Simulation summary

We ran r2SCAN on NiCuAl2 (Fm-3m) and found that its states at the Fermi level is 0.22 per eV per atom.
When orthorhombic TiRh₆Al₅ (Cmmm, no. 65) is calculated with r2SCAN, the states at the Fermi level is 0.40 per eV per atom.
When tetragonal La₂PdCu₃Sn₄ (P4̄m2, no. 115) is calculated with r2SCAN, the states at the Fermi level is 0.43 per eV per atom.
We ran r2SCAN on tetragonal ZrZn₇ (P4/mmm, no. 123) and found that its states at the Fermi level is 0.28 per eV per atom.
We ran r2SCAN on MnZr4S8 (R-3m) and found that its states at the Fermi level is 0.32 per eV per atom.
When tetragonal Ba₂Pd₃AuIn₄ (P4̄m2, no. 115) is calculated with r2SCAN, the states at the Fermi level is 0.53 per eV per atom.
When Y3ZrSb5 (P63/mcm) is calculated with r²SCAN+rVV10, the states at the Fermi level is 0.39 per eV per atom.
We ran r2SCAN on cubic Ca₃Pd₄Si₄ (I4̄3m, no. 217) and found that its states at the Fermi level is 0.44 per eV per atom.